Calculated properties

According to DFT-r2SCAN, FeNi2AuN (P4/mmm) has an Im ε_inter at ħω = 0.5 eV of 38, an Im ε_inter at ħω = 0.75 eV of 39, an Im ε_inter at ħω = 1 eV of 28, an Im ε_inter at ħω = 1.25 eV of 27, an Im ε_inter at ħω = 1.5 eV of 24 and an Im ε_inter at ħω = 2 eV of 16.
At the DFT-r2SCAN level, Ni8Al2Sb (C2/m) shows an Im ε_inter at ħω = 0.5 eV of 76, an Im ε_inter at ħω = 0.75 eV of 53, an Im ε_inter at ħω = 1 eV of 36, an Im ε_inter at ħω = 1.25 eV of 29, an Im ε_inter at ħω = 1.5 eV of 23 and an Im ε_inter at ħω = 2 eV of 15.
According to DFT-r2SCAN, MgAg2Ga5 (Pbam) has an Im ε_inter at ħω = 0.5 eV of 158, an Im ε_inter at ħω = 0.75 eV of 87, an Im ε_inter at ħω = 1 eV of 54, an Im ε_inter at ħω = 1.25 eV of 47, an Im ε_inter at ħω = 1.5 eV of 37 and an Im ε_inter at ħω = 2 eV of 26.
At the DFT-r2SCAN level, Ca2YPd3 (Cmmm) shows an Im ε_inter at ħω = 3 eV of 5.5 and an Im ε_inter at ħω = 5 eV of 5.8.
At the DFT-r2SCAN level, ScRhGa3 (Pm-3m) shows an Im ε_inter at ħω = 0.5 eV of 83, an Im ε_inter at ħω = 0.75 eV of 37, an Im ε_inter at ħω = 1 eV of 26, an Im ε_inter at ħω = 1.25 eV of 24, an Im ε_inter at ħω = 1.5 eV of 23 and an Im ε_inter at ħω = 2 eV of 22.
According to DFT-r2SCAN, CsCl-type plutonium monoarsenide has an Im ε_inter at ħω = 3 eV of 8.3 and an Im ε_inter at ħω = 5 eV of 12.
According to DFT-r2SCAN, Sc2AuGa2 (P4/mbm) has an Im ε_inter at ħω = 0.5 eV of 40, an Im ε_inter at ħω = 0.75 eV of 41, an Im ε_inter at ħω = 1 eV of 29, an Im ε_inter at ħω = 1.25 eV of 23, an Im ε_inter at ħω = 1.5 eV of 18 and an Im ε_inter at ħω = 2 eV of 20.
According to r2SCAN+rVV10, Ca2Sb (P4/nmm) has an Im ε_inter at ħω = 0.5 eV of 0.39, an Im ε_inter at ħω = 0.75 eV of 1.3, an Im ε_inter at ħω = 1 eV of 3.6, an Im ε_inter at ħω = 1.25 eV of 6.2, an Im ε_inter at ħω = 1.5 eV of 4.7 and an Im ε_inter at ħω = 2 eV of 5.3.
At the DFT-r2SCAN level, Zr6C4As (Cmcm) shows an Im ε_inter at ħω = 0.5 eV of 43, an Im ε_inter at ħω = 0.75 eV of 35, an Im ε_inter at ħω = 1 eV of 28, an Im ε_inter at ħω = 1.25 eV of 22, an Im ε_inter at ħω = 1.5 eV of 18 and an Im ε_inter at ħω = 2 eV of 15.
At the DFT-r2SCAN level, ScCo4Ge6 (I-42m) shows an Im ε_inter at ħω = 3 eV of 18 and an Im ε_inter at ħω = 5 eV of 15.
According to DFT-r2SCAN, Mg2RhAl (P4mm) has an Im ε_inter at ħω = 3 eV of 12 and an Im ε_inter at ħω = 5 eV of 4.8.
At the DFT-r2SCAN level, SrSnGe (P3m1) shows an Im ε_inter at ħω = 3 eV of 21 and an Im ε_inter at ħω = 5 eV of 7.7.
At the DFT-r2SCAN level, Hf2Ni3Cu4 (C2/m) shows an Im ε_inter at ħω = 3 eV of 13 and an Im ε_inter at ħω = 5 eV of 7.9.
According to r2SCAN+rVV10, Ho6FeBi2 (P-62m) has an Im ε_inter at ħω = 0.5 eV of 42, an Im ε_inter at ħω = 0.75 eV of 35, an Im ε_inter at ħω = 1 eV of 30, an Im ε_inter at ħω = 1.25 eV of 25, an Im ε_inter at ħω = 1.5 eV of 18 and an Im ε_inter at ħω = 2 eV of 13.
At the DFT-r2SCAN level, ScZr2NiCu2Ga3 (Amm2) shows an Im ε_inter at ħω = 3 eV of 14 and an Im ε_inter at ħω = 5 eV of 11.
According to DFT-r2SCAN, Sc2Ni3Cu (P6_3/mmc) has an Im ε_inter at ħω = 3 eV of 11 and an Im ε_inter at ħω = 5 eV of 7.5.